Computed values

We ran r2SCAN on Ca2MgGa7 (P-4m2) and found that its volume of the unit cell is 201.9 Å³, its number of formula units Z is 1 and its volume per atom is 20.19 Å³.